rock-salt TiC (Fm-3m, no. 225), nickel–vacancy pair moving on the titanium sublattice by r²SCAN (remark: The search reached its limit of time before it had tried every likely hop, so a lower path is likelier than usual; The C atoms round a vacancy of Ti can bond to each other in many ways, of which a search meets only some) -> ΔEm for 3D migration 5.88 eV, highest TS energy among impurity hops 5.63 eV